Rh7Cd in Fm-3m
functional: AM05
unit cell volume (32 atoms): 448.9 Å³

monoclinic lead tin zinc selenide Pb2SnZnSe4 in Pm
functional: optB88-vdW
volume of the conventional unit cell (Z = 1): 248.9 Å³
volume per atom: 31.12 Å³

hexagonal intermetallic Pt2Ga in P-62m
functional: rev-vdW-DF2
volume of the conventional unit cell (9 atoms): 136.9 Å³

monoclinic potassium antimonide KSb in P21/c
functional: optB86b-vdW
conventional cell volume: 599.8 Å³
number of formula units Z: 8
volume per atom: 37.49 Å³

orthorhombic barium lead titanium oxide BaPbTi2O6 in Pmm2
functional: SevenNet-0 (machine-learned potential)
cell volume V (10 atoms): 132.4 Å³
volume per atom: 13.24 Å³

YFe in R-3m
functional: DFT-r2SCAN
cell volume V (hexagonal axes, Z = 6): 283.2 Å³

tetragonal WB
functional: DFT-PBEsol
unit cell volume: 164.1 Å³
number of formula units Z: 8

rhombohedral yttrium zirconium nitride Y7Zr8N16 in R-3m
functional: DFT-PBEsol
conventional cell volume (hexagonal axes, Z = 3): 1198 Å³